Simulation summary

Pb substituting for Ag (next to 5 Ag and 7 Au) in Au7Ag5 (C2/m) (1 in 15) was studied in r2SCAN, where its density of states within about 0.4 eV of the Fermi level equals 0.262 states/eV per atom.
Within PBEsol, Pd$_5$Ag$_2$CuAuSn$_3$ (Cm, #8) is found to have a density of states within about 0.4 eV of the Fermi level of 0.379 states/eV per atom, a shear modulus (Hill average) of 28.61 GPa, a Young's modulus (Hill average) of 80.17 GPa, an energy of mixing from Pd5Ag2Cu2Sn3 and Pd5Ag2Au2Sn3 in the Imm2 structure of -0.427 meV/atom, a Poisson's ratio (Hill average) of 0.401 and a longitudinal speed of sound in a polycrystal of 3.881 km/s.
FePtNi$_{10}$ (C2/m, #12) was studied in HISS, where its density of states within about 0.4 eV of the Fermi level equals 0.183 states/eV per atom, its spin polarisation near the Fermi level equals 5.76 % and its largest spin moment on one atom equals 3.490 μB.
MnIr$_3$ (I4/mmm, #139) was studied in r2SCAN+rVV10, where its density of states within about 0.4 eV of the Fermi level equals 0.809 states/eV per atom and its largest spin moment on one atom equals 3.579 μB.
NbRhPtZn (F222, #22) was studied in AM05, where its density of states within about 0.4 eV of the Fermi level equals 0.498 states/eV per atom.
Aluminum at the chromium position in CrSnO$_2$ (P6$_3$/mmc, #194) (1 out of 8) was studied in PBEsol, where its density of states within about 0.4 eV of the Fermi level equals 0.195 states/eV per atom, its spin polarisation near the Fermi level equals 40.73 %, its net spin moment of the cell equals 20.46 μB and its largest spin moment on one atom equals 2.545 μB.
Sc6SnGeO4 (C2/m) was studied in HSE06, where its density of states within about 0.4 eV of the Fermi level equals 0.361 states/eV per atom.
A neutral silver vacancy defect in Sc$_4$Pt$_2$PdAg (R$\bar{3}$m, #166) (32-atom supercell) was studied in HSE06, where its density of states within about 0.4 eV of the Fermi level equals 0.506 states/eV per atom.